| Formula | Symmetry | Method | Result | experimental value |
|---|---|---|---|---|
| dimolybdenum carbide (Mo$_{2}$C) | #162 | r²SCAN | unscreened Drude plasma energy 4.69 eV; α$_{s}$ (opaque sample) 38 %; visible light transmission (VLT) through a 10 nm film 18 %; spectral extent of optical hyperbolicity 0.00 eV; ⟨ε$_{2}$^inter⟩ (800–2500 nm) 48 | - |
| Pd$_{8}$W | #139 | r²SCAN | unscreened Drude plasma energy 4.45 eV; minimum Drude plasma frequency over polarization directions 4.35 eV; lowest plasmon energy 8.52 eV; plasmonic FOM (−Re ε/Im ε) at 633 nm 0.27; α$_{s}$ (opaque sample) 31 %; visible light transmission (VLT) through a 10 nm film 11 % | - |
| PtRu$_{3}$Sc$_{4}$ | #166 | r²SCAN | unscreened Drude plasma energy 6.24 eV; minimum Drude plasma frequency over polarization directions 6.15 eV; lowest plasmon energy 11.58 eV; plasmonic FOM (−Re ε/Im ε) at 633 nm 0.07; α$_{s}$ (opaque sample) 42 %; visible light transmission (VLT) through a 10 nm film 33 % | - |
| ZnAuMg | #107 | r²SCAN | unscreened Drude plasma energy 7.73 eV; minimum Drude plasma frequency over polarization directions 7.56 eV; lowest plasmon energy 11.15 eV; plasmonic FOM (−Re ε/Im ε) at 633 nm 0.63; α$_{s}$ (opaque sample) 28 %; visible light transmission (VLT) through a 10 nm film 24 % | - |
| VTa$_{3}$Ge$_{2}$C$_{2}$ | #156 | r²SCAN | unscreened Drude plasma energy 4.31 eV; minimum Drude plasma frequency over polarization directions 4.04 eV; lowest plasmon energy 21.82 eV; plasmonic FOM (−Re ε/Im ε) at 633 nm 0.03; α$_{s}$ (opaque sample) 42 %; visible light transmission (VLT) through a 10 nm film 25 % | - |
| β-cobalt aluminide | - | r²SCAN | unscreened Drude plasma energy 4.22 eV; α$_{s}$ (opaque sample) 49 %; visible light transmission (VLT) through a 10 nm film 29 %; ⟨ε$_{2}$^inter⟩ (800–2500 nm) 22 | - |
| Al$_{10}$Fe$_{2}$Hf | #63 | r²SCAN | unscreened Drude plasma energy 1.83 eV; minimum Drude plasma frequency over polarization directions 1.74 eV; lowest plasmon energy 17.58 eV; α$_{s}$ (opaque sample) 41 %; visible light transmission (VLT) through a 10 nm film 14 %; spectral extent of optical hyperbolicity 0.00 eV | - |
| CaAg2Al2 | P4/nmm | r²SCAN | unscreened Drude plasma energy 5.88 eV; minimum Drude plasma frequency over polarization directions 4.59 eV; lowest plasmon energy 11.16 eV; plasmonic FOM (−Re ε/Im ε) at 633 nm 1.0; α$_{s}$ (opaque sample) 25 %; visible light transmission (VLT) through a 10 nm film 35 % | - |
| PdRh$_{2}$Fe$_{3}$ | #123 | r²SCAN | unscreened Drude plasma energy 5.64 eV; α$_{s}$ (opaque sample) 39 %; visible light transmission (VLT) through a 10 nm film 19 %; spectral extent of optical hyperbolicity 0.00 eV; ⟨ε$_{2}$^inter⟩ (800–2500 nm) 28 | - |
| CrFe$_{2}$Ge | #216 | r²SCAN | unscreened Drude plasma energy 2.38 eV; lowest plasmon energy 18.72 eV; α$_{s}$ (opaque sample) 47 %; visible light transmission (VLT) through a 10 nm film 24 %; ⟨ε$_{2}$^inter⟩ (800–2500 nm) 27 | - |
| 4H-silver | - | r²SCAN | unscreened Drude plasma energy 9.18 eV; lowest plasmon energy 3.32 eV; interband absorption edge 0.61 eV; width of the transparent window on the high-energy side of the plasmon 0.00 eV; plasmonic FOM (−Re ε/Im ε) at 633 nm 7.9; α$_{s}$ (opaque sample) 8 % | Ag (Fm-3m): plasma energy = 9.2 eV (optical constants) |
| AuPt$_{3}$Sr$_{2}$Sb$_{4}$ | #115 | r²SCAN | unscreened Drude plasma energy 4.14 eV; minimum Drude plasma frequency over polarization directions 3.28 eV; lowest plasmon energy 13.58 eV; plasmonic FOM (−Re ε/Im ε) at 633 nm 0.20; α$_{s}$ (opaque sample) 43 %; visible light transmission (VLT) through a 10 nm film 37 % | - |
| Co$_{2}$Zr$_{2}$Hf | #127 | r²SCAN | unscreened Drude plasma energy 2.70 eV; minimum Drude plasma frequency over polarization directions 2.11 eV; lowest plasmon energy 17.19 eV; plasmonic FOM (−Re ε/Im ε) at 633 nm 0.07; α$_{s}$ (opaque sample) 38 %; visible light transmission (VLT) through a 10 nm film 19 % | - |
| Ga$_{7}$Au$_{4}$Ca$_{3}$ | #12 | r²SCAN | unscreened Drude plasma energy 4.23 eV; minimum Drude plasma frequency over polarization directions 3.38 eV; lowest plasmon energy 12.88 eV; plasmonic FOM (−Re ε/Im ε) at 633 nm 0.70; α$_{s}$ (opaque sample) 29 %; visible light transmission (VLT) through a 10 nm film 21 % | - |
| Al$_{2}$GaZn$_{9}$ | #123 | r²SCAN | unscreened Drude plasma energy 10.90 eV; minimum Drude plasma frequency over polarization directions 10.53 eV; lowest plasmon energy 13.20 eV; plasmonic FOM (−Re ε/Im ε) at 633 nm 4.2; α$_{s}$ (opaque sample) 10 %; visible light transmission (VLT) through a 10 nm film 20 % | - |
| Sn$_{2}$PdMgSr | #119 | r²SCAN | unscreened Drude plasma energy 4.34 eV; minimum Drude plasma frequency over polarization directions 4.23 eV; lowest plasmon energy 12.38 eV; α$_{s}$ (opaque sample) 49 %; visible light transmission (VLT) through a 10 nm film 32 %; spectral extent of optical hyperbolicity 0.00 eV | - |
| Zn$_{2}$AuSr$_{2}$ | #12 | r²SCAN | unscreened Drude plasma energy 3.30 eV; minimum Drude plasma frequency over polarization directions 2.45 eV; lowest plasmon energy 8.99 eV; plasmonic FOM (−Re ε/Im ε) at 633 nm 1.2; α$_{s}$ (opaque sample) 30 %; visible light transmission (VLT) through a 10 nm film 45 % | - |
| Ru$_{2}$Sc$_{2}$Y | #127 | r²SCAN | unscreened Drude plasma energy 3.41 eV; minimum Drude plasma frequency over polarization directions 3.09 eV; lowest plasmon energy 10.15 eV; α$_{s}$ (opaque sample) 42 %; visible light transmission (VLT) through a 10 nm film 20 %; spectral extent of optical hyperbolicity 0.00 eV | - |
| GaZnY | #71 | r²SCAN | unscreened Drude plasma energy 4.50 eV; minimum Drude plasma frequency over polarization directions 4.09 eV; lowest plasmon energy 13.69 eV; plasmonic FOM (−Re ε/Im ε) at 633 nm 0.27; α$_{s}$ (opaque sample) 45 %; visible light transmission (VLT) through a 10 nm film 39 % | - |
| PtHf$_{3}$N | #63 | r²SCAN | unscreened Drude plasma energy 3.47 eV; minimum Drude plasma frequency over polarization directions 2.98 eV; lowest plasmon energy 15.78 eV; plasmonic FOM (−Re ε/Im ε) at 633 nm 0.04; α$_{s}$ (opaque sample) 46 %; visible light transmission (VLT) through a 10 nm film 28 % | - |
| ZnAuRu | #129 | r²SCAN | unscreened Drude plasma energy 5.31 eV; minimum Drude plasma frequency over polarization directions 3.05 eV; plasmonic FOM (−Re ε/Im ε) at 633 nm 0.37; α$_{s}$ (opaque sample) 34 %; visible light transmission (VLT) through a 10 nm film 15 %; spectral extent of optical hyperbolicity 0.28 eV | - |
| Cu$_{4}$Pd$_{15}$Sc | #123 | r²SCAN | unscreened Drude plasma energy 4.45 eV; minimum Drude plasma frequency over polarization directions 3.98 eV; lowest plasmon energy 8.02 eV; plasmonic FOM (−Re ε/Im ε) at 633 nm 0.50; α$_{s}$ (opaque sample) 30 %; visible light transmission (VLT) through a 10 nm film 24 % | - |
| Ag$_{6}$CaO$_{8}$ | #225 | r²SCAN | unscreened Drude plasma energy 2.41 eV; lowest plasmon energy 1.26 eV; width of the transparent window on the high-energy side of the plasmon 0.00 eV; α$_{s}$ (opaque sample) 67 %; visible light transmission (VLT) through a 10 nm film 63 %; ⟨ε$_{2}$^inter⟩ (800–2500 nm) 4.6 | - |
| Pb4ZrSb3O13 | R3m | r²SCAN | unscreened Drude plasma energy 2.33 eV; lowest plasmon energy 1.00 eV; width of the transparent window on the high-energy side of the plasmon 2.48 eV; α$_{s}$ (opaque sample) 80 %; visible light transmission (VLT) through a 10 nm film 91 %; spectral extent of optical hyperbolicity 0.00 eV | - |
| RuTaSc | #139 | r²SCAN | unscreened Drude plasma energy 2.90 eV; minimum Drude plasma frequency over polarization directions 1.53 eV; lowest plasmon energy 11.39 eV; α$_{s}$ (opaque sample) 46 %; visible light transmission (VLT) through a 10 nm film 19 %; spectral extent of optical hyperbolicity 0.00 eV | - |
| IrMg$_{2}$ | #139 | r²SCAN | unscreened Drude plasma energy 5.22 eV; minimum Drude plasma frequency over polarization directions 4.74 eV; lowest plasmon energy 12.60 eV; plasmonic FOM (−Re ε/Im ε) at 633 nm 0.44; α$_{s}$ (opaque sample) 44 %; visible light transmission (VLT) through a 10 nm film 32 % | - |
| Ga$_{2}$RuTh | #11 | r²SCAN | unscreened Drude plasma energy 3.09 eV; minimum Drude plasma frequency over polarization directions 2.53 eV; lowest plasmon energy 15.40 eV; α$_{s}$ (opaque sample) 46 %; visible light transmission (VLT) through a 10 nm film 17 %; spectral extent of optical hyperbolicity 0.00 eV | - |
| Ru$_{2}$CrScC | #123 | r²SCAN | unscreened Drude plasma energy 2.36 eV; lowest plasmon energy 11.56 eV; α$_{s}$ (opaque sample) 45 %; visible light transmission (VLT) through a 10 nm film 20 %; spectral extent of optical hyperbolicity 0.00 eV; ⟨ε$_{2}$^inter⟩ (800–2500 nm) 21 | - |
| Y2IrPt3Ge4 | P-4m2 | r²SCAN | unscreened Drude plasma energy 4.52 eV; lowest plasmon energy 17.32 eV; plasmonic FOM (−Re ε/Im ε) at 633 nm 0.24; α$_{s}$ (opaque sample) 45 %; visible light transmission (VLT) through a 10 nm film 31 %; spectral extent of optical hyperbolicity 0.00 eV | - |
| Cr2CoNi9 | P4/mmm | r²SCAN | unscreened Drude plasma energy 3.42 eV; minimum Drude plasma frequency over polarization directions 2.55 eV; lowest plasmon energy 11.62 eV; plasmonic FOM (−Re ε/Im ε) at 633 nm 0.41; α$_{s}$ (opaque sample) 31 %; visible light transmission (VLT) through a 10 nm film 18 % | - |
| InZrAg$_{2}$ | #99 | r²SCAN | unscreened Drude plasma energy 4.89 eV; lowest plasmon energy 11.08 eV; α$_{s}$ (opaque sample) 44 %; visible light transmission (VLT) through a 10 nm film 30 %; spectral extent of optical hyperbolicity 0.00 eV; ⟨ε$_{2}$^inter⟩ (800–2500 nm) 26 | - |
| BaIrInSn | R3m | r²SCAN | unscreened Drude plasma energy 4.20 eV; minimum Drude plasma frequency over polarization directions 3.46 eV; lowest plasmon energy 10.98 eV; plasmonic FOM (−Re ε/Im ε) at 633 nm 0.58; α$_{s}$ (opaque sample) 47 %; visible light transmission (VLT) through a 10 nm film 45 % | - |